Calculations on a Zn atom occupying an Al lattice site (Zn_Al) in Zr3Ta2AlC2 in P3m1 (1 in 4) with PET-MAD-S 1.6 (machine-learned potential) yield a substitution energy of 0.68 eV. Calculations on AgNiPd2O6 in C2/m with r²SCAN+U yield a net moment of 0.10 μB/atom. With r2SCAN, we obtain for dreyerite (BVO) a nearest neighbours (V–O) of 1.71 Å and a nearest neighbours (Bi–O) of 2.39 Å. With r²SCAN+rVV10, we obtain for PdPuCl6 in C2/m an energy of formation of -1.56 eV/atom. Calculations on MnRu2PtNi4 in P4/mmm (on the lattice of MnFe2PtNi4) with PBEsol yield a net moment of 0.20 μB/atom. Calculations on Rb3CrH6 in Fm-3m with TASK yield a largest spin moment on one atom of 2.962 μB. Calculations on C5H5BF3NO in P-1 with r²SCAN+rVV10 yield a distance to the next valence band of 0.01 eV. Calculations on C8H8Ag2N6O11Zn in P-1 with r²SCAN+rVV10 yield a bulk modulus of 38 GPa. With HSE06, we obtain for NaRuS2 in P-3m1 a volume of 17.7 Å³/atom. With r2SCAN, we obtain for Zr4CuP in P4/mcc a root mean square Fermi speed of 0.32 ×10⁶ m/s, a coupling weighted logarithmic mean phonon energy of 16 meV, a coupling weighted root mean square phonon energy of 18 meV, a lambda times mean square phonon energy of 150 meV², a phonon energy below which half of lambda lies of 17 meV and a highest phonon energy of 39 meV. Calculations on RbNiI3 in P63/mmc with r²SCAN+U+rVV10 yield a mean Bader basin volume (Rb) of 31.1 Å³, a mean Bader basin volume (Ni) of 12.3 Å³ and a mean Bader basin volume (I) of 45.1 Å³. With r²SCAN+U, we obtain for MoP2O7 in P21 an electron density of states mass of 6.9 m_e, an effective density of conduction states at 300 K of 4.6e+20 per cm³, a distance to the next conduction band of its spin of 0.00 eV, a distance to the conduction bottom of the other spin of 1.15 eV, a hole mass of 9.5 m_e and a hole density of states mass of 10 m_e. Calculations on AgAl2 in P-3m1 with r2SCAN (remark: metallic, and in good metals electrons carry most of the heat) yield an electronic thermal conductivity by Wiedemann Franz at 300 K of 150 W/(m K), a bulk over shear modulus of 2.07, a longitudinal sound speed of 5.46 km/s, a transverse sound speed of 2.96 km/s, a mean sound speed of 3.30 km/s, a Debye temperature of 387 K and a minimum lattice thermal conductivity of 0.98 W/(m K). With Eliashberg theory (on r²SCAN's linear response, with PBEsol's spin-orbit correction), we obtain for TiTaVC3 in P3m1 (spin-orbit: if heavy) a coherence length without defects in r2SCAN, with any correction for spin-orbit coupling of 48 nm, a spread of the superconducting gap over the Fermi surface in r2SCAN, with any correction for spin-orbit coupling of 32 % and a product of λ and the phonons' mean square energy in r2SCAN, with any correction for spin-orbit coupling of 1157 meV². With r²SCAN+U shifted to the HSE06 gap, we obtain for LiAgNiF4 in Imma a refractive index at 589 nm (along a) of 1.58, a refractive index at 589 nm (along b) of 1.57 and a refractive index at 589 nm (along c) of 1.57. With r²SCAN+SOC, we obtain for ZnGePAs in R3m a density of states within about 0.2 eV of the Fermi level of 0.043 states/eV per atom. With r2SCAN, we obtain for SrZn2As2 in P-3m1 (at 300 K) a cubic forces at classical thermal displacements percent of harmonic of 23, a four phonon percent of heat carrying phonons scattering of 7 and a tunnelling percent of conductivity of 2. Calculations on a neutral interstitial Cu atom (Cu_i) in BaAlGeF in P4/nmm (32-atom cell, from the pure elements) with SevenNet-0 (machine-learned potential) yield a defect formation energy of 1.05 eV. With r2SCAN, we obtain for Cu4ZnGe in Cmcm an interband ε2 (3 eV) of 7.2 and an interband ε2 (5 eV) of 6.6. Calculations on ordered Mg0.5Hg0.5O in C2/c (at 300 K) with r2SCAN yield a frequency below which heat is carried in 100 nm grains (50%) of 83 cm-1 and a frequency below which heat is carried in 100 nm grains (90%) of 227 cm-1. With HSE06, we obtain for La3RhAl3Sn2 (10-10) in P-62m (12.9 Å film) a calculated band gap of 0.00 eV. With AM05, we obtain for Ca2BO3F in R-3c a bulk modulus of 56 GPa. Calculations on PaO(PO4) in C2/c with r2SCAN yield a field gradient Vzz (Pa) of 29.1 ×10²¹ V/m², a field gradient's asymmetry (Pa) of 0.85, a field gradient Vzz (P) of 0.77 ×10²¹ V/m² and a field gradient's asymmetry (P) of 0.92. Calculations on D019 ZrNi3 with r2SCAN yield a mean phonon frequency (Zr) of 175 cm-1 and a mean phonon frequency (Ni) of 196 cm-1. With r2SCAN, we obtain for TiTaCoNi in F-43m a mean linear thermal expansion at 300 K in the full quasi-harmonic approximation by r2SCAN of 5.7 10⁻⁶/K, a share of the positive part of the expansion at 300 K that modes with a negative Grüneisen parameter cancel, by r2SCAN of 14 % and an estimated high-temperature thermal pressure coefficient by r2SCAN of 3.19 MPa/K. With r²SCAN+rVV10, we obtain for BiInSn2Se5 in Cmc21 an energy above hull of 29 meV/atom, a cohesive energy of 3.34 eV/atom, a density of 6.32 g/cm³ and a formation energy with spin-orbit coupling of -0.457 eV/atom. Calculations on ZrNb(PO4)3 in R3c with r2SCAN yield a largest longitudinal e of 0.09 C/m², a largest shear d of 2.7 pC/N, a size of hydrostatic d of 0.3 pC/N, a largest thickness coupling k2 of 0.0 %, a largest shear thickness coupling k2 of 0.1 % and a largest clamped film e31f of 0.13 C/m². Calculations on Sr2Ag4SnGe3 in P-4m2 with r2SCAN yield a field gradient Vzz (Sr) of 2.23 ×10²¹ V/m², a field gradient's asymmetry (Sr) of 0.17, a quadrupole coupling size (Sr) of 16.5 MHz, a highest NQR line (Sr) of 2.74 MHz, a field gradient Vzz (Sn) of -14.5 ×10²¹ V/m² and a field gradient's asymmetry (Sn) of 0.00. Calculations on Y2CuS4 in P21/m with r2SCAN yield an interband ε2 (0.5 eV) of 0.00, an interband ε2 (0.75 eV) of 0.00, an interband ε2 (1 eV) of 0.11, an interband ε2 (1.25 eV) of 0.41, an interband ε2 (1.5 eV) of 0.95 and an interband ε2 (2 eV) of 1.6. With r2SCAN, we obtain for Ba2MgAg3Al4 in P-4m2 a unscreened plasma energy of free electrons of 4.23 eV, a least unscreened plasma energy over polarisations of 3.47 eV, a lowest plasmon of 10.36 eV, a plasmonic quality −ε1/ε2 at 633 nm of 0.67, a sunlight absorbed by an opaque piece of 35 % and a daylight through a 10 nm film of 36 %. Calculations on SrNi4In6 in I-42m with r2SCAN yield a shear modulus of 47.9 GPa, a Young's modulus of 121 GPa, a Poisson ratio of 0.27, a density of 7.76 g/cm³, a hydrostatic bulk modulus of 86.5 GPa and a universal anisotropy index of 0.24. With r²SCAN+rVV10, we obtain for hexagonal BeO (10-10) covered by tetragonal InGaSb2 (100) [zincblende (110)] a work of separation of 0.50 J/m², a shortest distance across of 2.42 Å and an interface dipole of 0.25 eV.